Simulation summary

triclinic C<sub>4</sub>H<sub>5</sub>N<sub>3</sub>S (space group No. 2)
functional: r2SCAN+rVV10 shifted to the HSE06 gap
refractive index at long wavelengths: 1.80
electronic permittivity: 3.24
refractive index at 589 nm: 1.84
birefringence at long wavelengths: 0.490
birefringence at 589 nm: 0.542
Abbe number: 27

monoclinic AuNpO<sub>8</sub>Sc<sub>2</sub> (space group No. 12)
functional: r2SCAN shifted to the HSE06 gap
refractive index at long wavelengths: 2.26
electronic permittivity: 5.10
refractive index at 589 nm: 2.37
birefringence at long wavelengths: 0.276
birefringence at 589 nm: 0.313
onset of direct absorption at 1 per μm: 2.80 eV

Rb2Si2S5 (space group C2/c)
functional: r2SCAN+rVV10 shifted to the HSE06 gap
refractive index at long wavelengths: 1.98
electronic permittivity: 3.93
refractive index at 589 nm: 2.04
birefringence at long wavelengths: 0.013
birefringence at 589 nm: 0.015
Abbe number: 24

monoclinic Mn<sub>5</sub>(SO<sub>3</sub>)<sub>2</sub>(SO<sub>4</sub>)(OH)<sub>4</sub>·2H<sub>2</sub>O (space group No. 11)
functional: r2SCAN+U shifted to the HSE06 gap
refractive index at long wavelengths: 1.67
electronic permittivity: 2.79
refractive index at 589 nm: 1.69
birefringence at long wavelengths: 0.027
birefringence at 589 nm: 0.029
Abbe number: 50

trigonal CoGeO<sub>6</sub>Te (space group No. 163)
functional: r2SCAN+U shifted to the HSE06 gap
refractive index at long wavelengths: 1.96
electronic permittivity: 3.85
refractive index at 589 nm: 2.00
birefringence at long wavelengths: 0.074
birefringence at 589 nm: 0.074
Abbe number: 35

orthorhombic CoCs<sub>2</sub>LiO<sub>4</sub> (space group No. 70)
functional: r2SCAN+U shifted to the HSE06 gap
refractive index at long wavelengths: 1.91
electronic permittivity: 3.64
refractive index at 589 nm: 2.07
birefringence at long wavelengths: 0.230
birefringence at 589 nm: 0.363
onset of direct absorption at 1 per μm: 2.42 eV

tetragonal Cl<sub>4</sub>K<sub>2</sub>Se (space group No. 139)
functional: r2SCAN+rVV10 shifted to the HSE06 gap
refractive index at long wavelengths: 1.87
electronic permittivity: 3.50
refractive index at 589 nm: 1.94
birefringence at long wavelengths: 0.420
birefringence at 589 nm: 0.489
Abbe number: 18

monoclinic Cl<sub>4</sub>F<sub>2</sub>Rb<sub>2</sub>Zr (space group No. 12)
functional: r2SCAN+rVV10 shifted to the HSE06 gap
refractive index at long wavelengths: 1.69
electronic permittivity: 2.87
refractive index at 589 nm: 1.72
birefringence at long wavelengths: 0.101
birefringence at 589 nm: 0.116
Abbe number: 37

monoclinic O<sub>13</sub>P<sub>3</sub>Ti<sub>3</sub> (space group No. 11)
functional: r2SCAN+U shifted to the HSE06 gap
refractive index at long wavelengths: 1.84
electronic permittivity: 3.38
refractive index at 589 nm: 1.91
birefringence at long wavelengths: 0.023
birefringence at 589 nm: 0.047
onset of direct absorption at 1 per μm: 2.28 eV

monoclinic AlCa<sub>2</sub>O<sub>6</sub>Sb (space group No. 14)
functional: r2SCAN shifted to the HSE06 gap
refractive index at long wavelengths: 1.86
electronic permittivity: 3.46
refractive index at 589 nm: 1.88
birefringence at long wavelengths: 0.011
birefringence at 589 nm: 0.011
Abbe number: 51

Ag2SiO3 (space group P212121)
functional: r2SCAN shifted to the HSE06 gap
refractive index at long wavelengths: 2.01
electronic permittivity: 4.04
refractive index at 589 nm: 2.10
birefringence at long wavelengths: 0.019
birefringence at 589 nm: 0.050
onset of direct absorption at 1 per μm: 2.51 eV

InS (space group P63/mmc)
functional: r2SCAN+rVV10 shifted to the HSE06 gap
refractive index at long wavelengths: 2.55
electronic permittivity: 6.52
refractive index at 589 nm: 2.77
birefringence at long wavelengths: 0.128
birefringence at 589 nm: 0.238
onset of direct absorption at 1 per μm: 1.77 eV

monoclinic C<sub>6</sub>H<sub>12</sub>MnN<sub>8</sub>O<sub>2</sub> (space group No. 15)
functional: r2SCAN+rVV10 shifted to the HSE06 gap
refractive index at long wavelengths: 1.77
electronic permittivity: 3.13
refractive index at 589 nm: 1.81
birefringence at long wavelengths: 0.468
birefringence at 589 nm: 0.511
onset of direct absorption at 1 per μm: 2.99 eV

tetragonal At<sub>4</sub>InTl<sub>3</sub> (space group No. 139)
functional: r2SCAN shifted to the HSE06 gap + SOC
refractive index at long wavelengths: 3.02
electronic permittivity: 9.11
refractive index at 589 nm: 3.79
birefringence at long wavelengths: 0.009
birefringence at 589 nm: 0.013
onset of direct absorption at 1 per μm: 1.14 eV

Sm3DyN4 (space group Pm-3m)
functional: r2SCAN shifted to the HSE06 gap
remark: 4f levels left out
refractive index at long wavelengths: 3.47
electronic permittivity: 12.1
refractive index at 589 nm: 2.78
onset of direct absorption at 1 per μm: 0.78 eV
calculated onset above band gap: 0.09 eV
onset of direct absorption at 10 per μm: 0.97 eV

orthorhombic Ba<sub>2</sub>GaInSe<sub>5</sub> (space group No. 36)
functional: r2SCAN+rVV10 shifted to the HSE06 gap
refractive index at long wavelengths: 2.53
electronic permittivity: 6.42
refractive index at 589 nm: 2.83
birefringence at long wavelengths: 0.112
birefringence at 589 nm: 0.146
onset of direct absorption at 1 per μm: 2.18 eV